First-principles data

| Compound | Symmetry | Method | Calculated density [g/cc] | experiment |
|---|---|---|---|---|
| scheelite-type BaWO4 | I4_1/a | GGA-PBEsol | 6.49 | density 6.4 g/cm³ (tetragonal) |